InSiS3 [P-31m], scheme: MBD-FI, parts: layers
functional: HSE06+TS (on r²SCAN+rVV10's structures, with its gain from restacking)
exfoliation energy from HSE06 with the Tkatchenko–Scheffler correction: 19.8 meV/Å^2

Na2AgPbF8 [Cmmm]
functional: r²SCAN
hull distance: 32 meV atom⁻¹
cohesive energy: 3.47 eV/atom
mass density: 4.75 g/cc
formation energy with SOC: -2.209 eV/atom

HoOCl [P4/nmm], conduction electrons
functional: HSE
largest ratio of power factor to scattering time at room temperature: 7.8 ×10¹⁰ W/(m K² s)
largest ratio of power factor to scattering time at 600 K: 38 ×10¹⁰ W/(m K² s)
largest ratio of power factor to scattering time at 900 K: 79 ×10¹⁰ W/(m K² s)

Na2Hg2OsO6 [C2/m]
functional: r²SCAN
atomic volume: 16 Å^3/atom